We ran PBEsol+DMFT on a sheet of IrNiSe4 (C2/m) (1 layer) and found that its electronic heat capacity coefficient is 6.630 mJ/(mol K²).
We ran r²SCAN+DMFT at 600 K with a fixed double counting on tetragonal NiTi2 (I4/mmm) and found that its share of the density of states projected onto magnetic ions at the poorer gap edge in dynamical mean-field theory (0 if there is no gap or a wide band sets it) is 0.00 % and its electronic heat capacity coefficient by DMFT is 5.61 mJ/(mol K²).
When tetragonal Co2FeIr12 (I4/m) is calculated with PBEsol+DMFT, the electronic heat capacity coefficient is 76.35 mJ/(mol K²).
We ran r2SCAN on Fe5Si (P-3m1) and found that its vib. entropy (50 K) is 6.0 J/(mol K), its vib. entropy (100 K) is 33.0 J/(mol K), its vib. entropy (200 K) is 97.8 J/(mol K), its vib. entropy (298 K) is 148.2 J/(mol K), its vib. entropy (600 K) is 246.6 J/(mol K) and its vib. entropy (1000 K) is 321.6 J/(mol K).